{"formula": "Li₂Er₈H₈S₉", "sg": "R-3m, No. 166", "xc": "r²SCAN", "average surface energy of the equilibrium crystal shape [J/m2]": 0.63, "percentage area of the main crystallographic form in the equilibrium habit [%]": 59, "flatness of the Wulff polyhedron": 2.66, "elongation of the crystal's equilibrium form": 1, "equilibrium morphology sphericity": 0.74, "formation energy ΔEf for a 5 nm crystallite [eV per atom]": -1.654}
{"formula": "Ra₂WO₅", "sg": "Pnma, No. 62", "xc": "r²SCAN", "average surface energy of the equilibrium crystal shape [J/m2]": 0.54, "percentage area of the main crystallographic form in the equilibrium habit [%]": 42, "flatness of the Wulff polyhedron": 1.18, "elongation of the crystal's equilibrium form": 1.7, "equilibrium morphology sphericity": 0.86, "formation energy ΔEf for a 5 nm crystallite [eV per atom]": -2.784}
{"formula": "Ta8Nb2Hg4C5", "sg": "R-3m", "xc": "r²SCAN", "average surface energy of the equilibrium crystal shape [J/m2]": 0.66, "percentage area of the main crystallographic form in the equilibrium habit [%]": 80, "flatness of the Wulff polyhedron": 7.74, "elongation of the crystal's equilibrium form": 1, "equilibrium morphology sphericity": 0.49, "formation energy ΔEf for a 5 nm crystallite [eV per atom]": -0.346}